First-principles data

Q: What does DFT-r2SCAN give for orthorhombic W₃BC (Cmcm, orthorhombic)?
A: The B0 is 354 GPa.

Task: estimate the DFT-PBEsol result for InAl4BP6 (P3m1).
Answer: B0 87 GPa

Task: estimate the DFT-r2SCAN result for orthorhombic YNiGa (Pnma, orthorhombic).
Answer: B0 98 GPa

Task: estimate the DFT-r2SCAN result for rhombohedral Pt₃Pb₂Te₂ (R3̄m, rhombohedral).
Answer: B0 58 GPa

Task: estimate the r²SCAN+rVV10 result for Hf2ZrGeO8 (I-42m).
Answer: B0 229 GPa

Q: What does DFT-r2SCAN give for orthorhombic TiTa₅W₆ (Immm, orthorhombic)?
A: The B0 is 247 GPa.

Task: estimate the r²SCAN+U+rVV10 result for FeTa2F12 (P-1).
Answer: B0 24 GPa

Q: What does PET-OMAD-S (machine-learned potential) give for orthorhombic Ba₂SrAu₃In₉ (Fmm2, orthorhombic)?
A: The B0 is 50 GPa.

Task: estimate the r²SCAN+rVV10 result for cubic MgAgBi (F4̄3m, cubic).
Answer: B0 61 GPa

Q: What does DFT-r2SCAN give for orthorhombic Y₃MgAl (Cmcm, orthorhombic)?
A: The B0 is 52 GPa.

Task: estimate the r²SCAN+U result for hexagonal YFeO₃ (yttrium orthoferrite) (P6₃cm, hexagonal).
Answer: B0 170 GPa

Q: What does r²SCAN+U give for Mn2Ti3Nb(PO4)6 (R3)?
A: The B0 is 132 GPa.